Computed values

Within TM, Rb$_3$LuF$_6$ in C2/m is found to have a calculated widest gap near the Fermi level of 4.898 eV and a calculated gap between filled and empty levels of 4.898 eV. Within PBEsol, a neutral Ga-on-Al antisite defect (site 2 of 3) in ordered Ga$_{0.625}$Al$_{0.375}$As$_{0.125}$Sb$_{0.875}$ in Pmm2 (32-atom supercell) is found to have a calculated widest gap near the Fermi level of 0.238 eV and a calculated gap between filled and empty levels of 0.238 eV. Tl-site Cd (6-fold site) in Nb$_2$Tl$_5$S$_4$Br$_9$ in C2/m (1/10 substitution) was studied in HSE06, where its calculated widest gap near the Fermi level equals 2.391 eV and its calculated gap between filled and empty levels equals 0.000 eV. Zn substituting for Mg in akimotoite (MgSiO3) in R-3 (1 in 8) was studied in GW (G0W0@r2SCAN), where its calculated widest gap near the Fermi level equals 8.719 eV and its calculated gap between filled and empty levels equals 8.719 eV. In the lab, undoped MgSiO3 (enstatite, Pbca) shows a band gap of 8.8 eV (300 K, normal-incidence specular reflectance). cubic hafnium pyrovanadate in Pa$\bar{3}$ was studied in HSE06, where its calculated widest gap near the Fermi level equals 4.240 eV and its calculated gap between filled and empty levels equals 4.240 eV. A neutral Sr vacancy in Sr2PtH4 in I4/mmm (35-atom cell) was studied in r2SCAN+D3(BJ), where its calculated widest gap near the Fermi level equals 1.250 eV and its calculated gap between filled and empty levels equals 1.250 eV. Within GW (G0W0@r2SCAN), Ta-site Al in Ba$_3$SrTa$_2$O$_9$ in P$\bar{3}$m1 (1/4 substitution) is found to have a calculated widest gap near the Fermi level of 2.747 eV and a calculated gap between filled and empty levels of 1.376 eV. orthorhombic beryllium silicon nitride was studied in PBEsol0, where its calculated widest gap near the Fermi level equals 7.134 eV and its calculated gap between filled and empty levels equals 7.134 eV. Within HSE06, a two-dimensional (2D) nanosheet of MoTlOCl$_4$ is found to have a calculated widest gap near the Fermi level of 2.325 eV, a calculated gap between filled and empty levels of 2.325 eV and a largest spin moment on one atom of 0.467 μB. A neutral O interstitial defect in SnZnSe$_2$ in Pmmn (32-atom supercell) was studied in HSE06 (remark: doubtful: a hybrid seldom loses a moment, so this one has probably kept a false state from its start), where its calculated widest gap near the Fermi level equals 0.660 eV, its net spin moment of the cell equals 0.000 μB and its largest spin moment on one atom equals 0.000 μB. Within HSE06, As substituting for O (site 7 of 7) in Zn3Mo2O9 in P21/m (1 in 18) is found to have a calculated widest gap near the Fermi level of 1.577 eV, a calculated gap between filled and empty levels of 1.577 eV, a net spin moment of the cell of 1 μB and a largest spin moment on one atom of 0.389 μB. Within HSE06+D3(BJ), a neutral C-site vacancy (next to 2 C) in C$_3$Se$_2$Cl$_4$ in P2$_1$/m (36-atom supercell) (remark: doubtful) is found to have a calculated widest gap near the Fermi level of 1.158 eV. Ca$_2$NiWO$_6$ in P2$_1$/c was studied in AK13, where its calculated widest gap near the Fermi level equals 1.980 eV and its calculated gap between filled and empty levels equals 1.980 eV. Within r2SCAN, As-site Si (site 4 of 4) in AlB$_3$As$_4$ in R3m (1/16 substitution) is found to have a calculated widest gap near the Fermi level of 0.256 eV and a calculated gap between filled and empty levels of 0.000 eV. A neutral Te-on-Br antisite in Tl5Te2Br in I4/mcm (32-atom cell) was studied in vdW-DF-cx, where its calculated widest gap near the Fermi level equals 0.360 eV and its calculated gap between filled and empty levels equals 0.000 eV. A neutral Zn vacancy (site 2 of 3) in Zn3AsCl3 in Pm (28-atom cell) was studied in SOGGA11-X, where its calculated widest gap near the Fermi level equals 3.662 eV and its calculated gap between filled and empty levels equals 3.662 eV. A neutral Fe-on-S antisite in RbFeS2O8 in P-3 (36-atom cell) was studied in HSEsol (remark: not the ground state), where its calculated widest gap near the Fermi level equals 3.019 eV, its calculated gap between filled and empty levels equals 3.019 eV, its net spin moment of the cell equals 17 μB and its largest spin moment on one atom equals 4.188 μB. Within HSE06+D3(BJ), Rb-site K in RbNbOBr$_4$ in C2 (1/4 substitution) is found to have a calculated widest gap near the Fermi level of 2.875 eV and a calculated gap between filled and empty levels of 2.875 eV. Within HISS, CaSnAs$_2$O$_8$ in C2/m is found to have a calculated widest gap near the Fermi level of 5.400 eV and a calculated gap between filled and empty levels of 5.400 eV. Pt3BSi8P6 in P1 (middle pair) was studied in HSE06, where its calculated widest gap near the Fermi level equals 0.343 eV and its calculated gap between filled and empty levels equals 0.302 eV. Mo substituting for Y in beta-Y2Si2O7 in C2/m (1 in 6) was studied in r2SCAN+rVV10, where its calculated widest gap near the Fermi level equals 2.614 eV and its calculated gap between filled and empty levels equals 2.614 eV. In$_3$Ga$_4$AsSb$_6$ in P1 was studied in HISS+SOC, where its calculated widest gap near the Fermi level equals 0.400 eV and its calculated gap between filled and empty levels equals 0.400 eV. Ga$_3$Al$_3$AsSb$_5$ in Pm was studied in r2SCANh, where its calculated widest gap near the Fermi level equals 1.111 eV and its calculated gap between filled and empty levels equals 1.111 eV. Within HSE12s, MgB$_2$C$_2$ in Pnnm is found to have a calculated widest gap near the Fermi level of 2.313 eV and a calculated gap between filled and empty levels of 2.313 eV. Within HSE06, CuInSiTe$_4$ in I$\bar{4}$ is found to have a calculated widest gap near the Fermi level of 1.838 eV and a calculated gap between filled and empty levels of 1.838 eV. Within HSE06, Y-site Mn in Y$_3$ScO$_6$ in R$\bar{3}$ (x_Mn = 8.33%) is found to have a calculated widest gap near the Fermi level of 3.290 eV, a calculated gap between filled and empty levels of 3.290 eV, a net spin moment of the cell of 4 μB and a largest spin moment on one atom of 3.548 μB. Within HSE06+D3(BJ), a neutral In-site vacancy (site 2 of 6) in ordered In$_{0.75}$Ga$_{0.25}$Se$_{0.5}$S$_{0.5}$ in P3m1 (48-atom supercell) is found to have a calculated widest gap near the Fermi level of 0.892 eV, a calculated gap between filled and empty levels of 0.000 eV and a largest spin moment on one atom of 0.254 μB. Within HSE06, Sb-site Si (site 1 of 4) in In$_2$Al$_5$Sb$_7$ in Imm2 (1/14 substitution) is found to have a calculated widest gap near the Fermi level of 1.187 eV and a calculated gap between filled and empty levels of 0.000 eV. Ti-site Sn in LiNbO3-type zinc metatitanate in R3c (1/8 substitution) was studied in HSE06, where its calculated widest gap near the Fermi level equals 4.631 eV and its calculated gap between filled and empty levels equals 4.631 eV. Measurements on undoped ZnTiO3 (R-3) find a band gap of 3.1 eV. Cl substituting for Se (site 3 of 6) in Ge8SSe6Te in P1 (1 in 12) was studied in LDA, where its calculated widest gap near the Fermi level equals 0.229 eV and its calculated gap between filled and empty levels equals 0.000 eV. O-site S in Ca$_4$IrO$_6$ in R$\bar{3}$c (1/24 substitution) was studied in r2SCAN+D3(BJ)-ATM (remark: doubtful: the cells may differ in a second way, such as a distortion that only some of them made, so their differences needn't come from the stated change), where its calculated widest gap near the Fermi level equals 2.014 eV and its calculated gap between filled and empty levels equals 0.080 eV. Na$_2$H$_6$N$_4$C$_4$O$_5$F in Cm (intermediate pair) was studied in HSE06, where its calculated widest gap near the Fermi level equals 3.100 eV and its calculated gap between filled and empty levels equals 3.100 eV.